cubic Fe6GaGe (Fm-3m, No. 225) / r2SCAN / unit-cell volume: 388.5 Å³ / number of formula units Z: 4
SnP2O7 (Pa-3) / r2SCAN / unit-cell volume (Z = 4): 566.4 Å³ / volume per atom: 14.16 Å³